Calculated properties

Th2N2ClF (R3m) was studied in hybrid DFT (HSE06), where its cell volume (hexagonal axes) equals 341.5 Å³ and its number of atoms in the cell equals 18.
Within DFT (r2SCAN), intermetallic BaSrMg2 (P4/mmm, #123) is found to have a cell volume of 157.4 Å³ and a number of atoms in the cell of 4.
Within DFT (r2SCAN), CoTi2Te4 (cobalt titanium telluride) (C2/m, #12) is found to have a cell volume (14 atoms) of 313.9 Å³ and a volume per atom of 22.42 Å³.
Within r²SCAN+U, Cu2O4Si (P4/nmm, #129) is found to have a cell volume (14 atoms) of 164.9 Å³ and a volume per atom of 11.78 Å³.
TiWS3Se (P3m1) was studied in DFT (LDA), where its cell volume (6 atoms) equals 107.4 Å³.
Within hybrid DFT (HSE06), CsRbAs3 (Fmmm) is found to have a cell volume (40 atoms) of 1558 Å³ and a volume per atom of 38.94 Å³.
Within SevenNet-0 (machine-learned potential), SrSe2 (strontium selenide) (I4/mcm, #140) is found to have a cell volume of 342.0 Å³, a number of formula units Z of 4 and a volume per atom of 28.50 Å³.
Within PET-MAD-S 1.6 (machine-learned potential), CaRh3InGe (calcium rhodium indium germanide) (P-6m2, #187) is found to have a cell volume of 111.7 Å³, a number of atoms in the cell of 6 and a volume per atom of 18.61 Å³.
intermetallic CoPt2Cu (P4/mmm, #123) was studied in DFT (r2SCAN), where its cell volume equals 54.08 Å³ and its number of formula units Z equals 1.
Mn2AlCr3S8 (R-3m) was studied in DFT (r2SCAN), where its cell volume (hexagonal axes, 42 atoms) equals 775.7 Å³.
Within PBE+D3(BJ), BiVS4 (bismuth vanadium sulfide) (P-6m2, #187) is found to have a cell volume (Z = 1) of 120.0 Å³ and a volume per atom of 19.99 Å³.
Within DFT (r2SCAN), intermetallic SrNi2Ga5 (Immm, #71) is found to have a cell volume (16 atoms) of 274.6 Å³ and a volume per atom of 17.16 Å³.
CsInV2O7 (cesium indium vanadium oxide) (P2/c, #13) was studied in PBE+U, where its cell volume (22 atoms) equals 332.6 Å³.
Within PET-OMAD-S (machine-learned potential), Cd4SnS5 (cadmium tin sulfide) (I4/mmm, #139) is found to have a cell volume of 408.1 Å³ and a number of atoms in the cell of 20.
Within DFT (r2SCAN), Na3LiCu4O4 (sodium lithium copper oxide) (Imm2, #44) is found to have a cell volume of 339.3 Å³ and a number of atoms in the cell of 24.
intermetallic Y6In5Sn (Immm, #71) was studied in DFT (r2SCAN), where its cell volume equals 637.2 Å³ and its number of atoms in the cell equals 24.